Calculated properties

Compound  Space group  Theory  Hyperbolic window width [eV]  Average interband ε₂ between 800 and 2500 nm
Zn<sub>2</sub>Ir<sub>2</sub>Mo  Cmmm  r²SCAN  0.00  36
Hf2Pd4ZnAl  P-3m1  r²SCAN  0.00  28
AuMgCa<sub>2</sub>N  P4/mmm  r²SCAN  0.00  16
TaNb2Ga  P4/mmm  r²SCAN  0.00  44
MgLa<sub>3</sub>N  Cmmm  r²SCAN+rVV10  0.00  32
SnZn<sub>5</sub>Sr<sub>2</sub>  Cmcm  r²SCAN  0.00  40
MgIrGe  P-62m  r²SCAN  0.00  19
Ni<sub>3</sub>GeP  Cm  r²SCAN  0.00  43